Computed values

film of Fm3̄m LaN(100) on F4̄3m GaAs(100) by r2SCAN+rVV10 -> work of separation 1.48 J/m², shortest distance across 1.99 Å
Cd(0001) on HfO2(001) (baddeleyite structure) by r2SCAN+rVV10 (remark: this method failed a lab check: a work of adhesion's change between two substrates) -> work of separation 0.60 J/m², work of adhesion (at most twice the metal's surface energy) 0.60 J/m², contact angle 73 degrees
film of R3̄m SrSn₂As₂(0001) on P6₃/mmc Nb₄AlC₃(0001) by r2SCAN+rVV10 -> work of separation 1.83 J/m², shortest distance across 2.74 Å, contact potential -0.93 eV
film of I4/mmm MoSi₂(001) on P2₁3 ZrOS(110) by r2SCAN+rVV10 (remark: this method failed a lab check: work of separation) -> work of separation 1.21 J/m²
film of Pnnm CaCl₂(100) on R3c LiNbO₃(112̄0) by r2SCAN+rVV10 -> work of separation 0.805 J/m², shortest distance across 2.24 Å, interface dipole 0.956 eV
film of Im3̄m V(100) on P6₃mc AlN(101̄0) by r2SCAN+rVV10 (remark: this method failed a lab check: work of separation) -> work of separation 2.79 J/m²
film of P4/mmm MnPt(110) on P3̄m1 HfS₂(0001) by r2SCAN+rVV10 (remark: this method failed a lab check: work of separation) -> work of separation 1.13 J/m²
film of P3̄m1 HfTe₂(0001) on F4̄3m AlAs(110) by r2SCAN+rVV10 (remark: this method failed a lab check: work of separation) -> work of separation 0.22 J/m²
film of P4₂/mnm TaO₂(110) on P6₃mc CdS(101̄0) by r2SCAN+rVV10 (remark: this method failed a lab check: work of separation) -> work of separation 1.09 J/m²
film of Fm3̄m NaBr(100) on I4/m Ba₂CaWO₆(001) by r2SCAN+rVV10 -> work of separation 0.694 J/m², shortest distance across 2.30 Å, interface dipole 1.22 eV
film of Imma Zn₂SnO₄(001) [spinel (100)] on I4̄2d AgAlSe₂(101) by r2SCAN+rVV10 -> work of separation 1.06 J/m², shortest distance across 1.76 Å
film of Fm3̄m CaF₂(110) on P4₂/mnm MnF₂(100), lattice match 2 by r2SCAN+rVV10 -> work of separation 0.732 J/m², shortest distance across 2.02 Å, interface dipole -2.12 eV